[r²SCAN with HSE06 band edges] kesterite Cu2ZnSnSe4 [I-4], Sb on Sn's site, in the growth that favours it most: formation energy ΔE_f with the Fermi level at the center of the bandgap = 0.72 eV
[r²SCAN with HSE06 band edges] Zn2SeS [P3m1], Li on Zn's site, site 1a at 0 0 0, in the growth that favours it most: formation energy ΔE_f with the Fermi level at the center of the bandgap = -0.30 eV
[r²SCAN with HSE06 band edges] KCuZrSe3 [Cmcm, orthorhombic], magnesium-on-copper substitution, at the defect's most favorable μ limit: formation energy ΔE_f with the Fermi level at the center of the bandgap = 0.24 eV
[r²SCAN with HSE06 band edges] calcite-type ScBO3, vacancy on the boron sublattice, at the defect's most favorable μ limit: formation energy ΔE_f with the Fermi level at the center of the bandgap = 3.00 eV
[r²SCAN with HSE06 band edges] hexagonal tungsten bronze-type AlF3, oxygen-on-fluorine substitution, 4c site at fractional coordinates (0, 0.03, 0.25), growth optimized for forming this defect: formation energy ΔE_f with the Fermi level at the center of the bandgap = 1.85 eV
[r²SCAN+rVV10 with HSE06 band edges] ordered Mg0.5Cd0.5Te [Cm, monoclinic], cadmium-on-tellurium antisite, Wyck. 2a, frac. coords. 0.81 0 0.93, most defect-favoring growth limit (remark: further charges may be stable): formation energy ΔE_f with the Fermi level at the center of the bandgap = 2.86 eV
[r²SCAN with HSE06 band edges] CuAu-type CuInS2, hydrogen at an interstitial site, at the defect's most favorable μ limit: formation energy ΔE_f with the Fermi level at the center of the bandgap = 1.41 eV
[r²SCAN with HSE06 band edges] MgP2 [P43212, tetragonal], silicon-on-phosphorus substitution, Wyckoff site 8b, x = 0.2, y = 0.72, z = 0.44, growth conditions minimizing the defect formation energy: formation energy ΔE_f with the Fermi level at the center of the bandgap = 1.90 eV
[r²SCAN with HSE06 band edges] ordered In0.25Ga1.75O3 [P-1, triclinic], tin-on-indium substitution, at the defect's most favorable μ limit: formation energy ΔE_f with the Fermi level at the center of the bandgap = -1.15 eV
[r²SCAN with HSE06 band edges] Ag2Cd3P10 [R3m], Si on P's site, site 3a at 0 0 0.53, in the growth that favours it most: formation energy ΔE_f with the Fermi level at the center of the bandgap = 0.93 eV
[r²SCAN+rVV10 with HSE06 band edges] Cu2CdSnTe4 [I-42m], Cr on Sn's site, in the growth that favours it most: formation energy ΔE_f with the Fermi level at the center of the bandgap = 1.00 eV
[r²SCAN with HSE06 band edges] BiScO3 [C2/c, monoclinic], hydrogen at an interstitial site, at the defect's most favorable μ limit: formation energy ΔE_f with the Fermi level at the center of the bandgap = 0.40 eV
[r²SCAN with HSE06 band edges] podlesnoite (BaCa2(CO3)2F2), vacancy on the barium sublattice, at the defect's most favorable μ limit (remark: further charges may be stable): formation energy ΔE_f with the Fermi level at the center of the bandgap = 0.23 eV
[r²SCAN with HSE06 band edges] zinc-blende AlP [F-43m, cubic], vacancy on the aluminum sublattice, at the defect's most favorable μ limit (remark: further charges may be stable): formation energy ΔE_f with the Fermi level at the center of the bandgap = 3.78 eV
[r²SCAN with HSE06 band edges] Ca(SCN)2 [C2/c, monoclinic], vacancy on the sulfur sublattice, in equilibrium with the competing phases the host would decompose into (remark: further charges may be stable): formation energy ΔE_f with the Fermi level at the center of the bandgap = 1.49 eV
[r²SCAN with HSE06 band edges] Ag4HgGe2S7 [Cc, monoclinic], cobalt-on-germanium substitution, Wyck. 4a, frac. coords. 0.35 0.33 0.78, most defect-favoring growth limit: formation energy ΔE_f with the Fermi level at the center of the bandgap = 1.03 eV
[r²SCAN with HSE06 band edges] pyrochlore Tm2Ti2O7, magnesium-on-thulium substitution, at the defect's most favorable μ limit: formation energy ΔE_f with the Fermi level at the center of the bandgap = 0.34 eV
[r²SCAN with HSE06 band edges] Ca2LaNbO6 [Pc], Ce on Ca's site, site 2a at 0.23 0.25 0.75, in the growth that favours it most (remark: further charges may be stable): formation energy ΔE_f with the Fermi level at the center of the bandgap = -1.64 eV
[r²SCAN with HSE06 band edges] MgTeO4 [P2/c, monoclinic], nitrogen-on-oxygen substitution, 4g, (x, y, z) = (0.28, 0.4, 0.07), μ_i fixed by the compound's decomposition phases (remark: further charges may be stable): formation energy ΔE_f with the Fermi level at the center of the bandgap = 4.30 eV
[r²SCAN with HSE06 band edges] Ca2SnO4 [Imma], F on O's site, site 8i at 0.24 0.25 0.04, in the growth that favours it most: formation energy ΔE_f with the Fermi level at the center of the bandgap = -0.31 eV
[r²SCAN with HSE06 band edges] La3InO6 [Cmc21, orthorhombic], fluorine-on-oxygen substitution, Wyckoff site 8b, x = 0.16, y = 0.01, z = 0.27, growth conditions minimizing the defect formation energy (remark: further charges may be stable): formation energy ΔE_f with the Fermi level at the center of the bandgap = -0.42 eV
[r²SCAN with HSE06 band edges] BaSi2O2N2 [Pbcn, orthorhombic], hydrogen at an interstitial site, at the defect's most favorable μ limit: formation energy ΔE_f with the Fermi level at the center of the bandgap = 1.06 eV
[r²SCAN+rVV10 with HSE06 band edges] CdSnAsP [I212121, orthorhombic], indium-on-cadmium substitution, at the defect's most favorable μ limit: formation energy ΔE_f with the Fermi level at the center of the bandgap = -0.10 eV
[r²SCAN with HSE06 band edges] tetragonal rutile SnO2, sodium-on-tin substitution, at the defect's most favorable μ limit (remark: further charges may be stable): formation energy ΔE_f with the Fermi level at the center of the bandgap = 6.57 eV